First-principles data

the hafnium tantalum boride HfTaB₂ (Amm2) (spin-orbit: if heavy) was studied in the Boltzmann equation for a metal (r²SCAN, scaled by Ziman's formula, with PBEsol's spin-orbit correction), where its phonon contribution to the electrical resistivity at 77 K (Ziman formula) equals 1.30 μΩ-cm.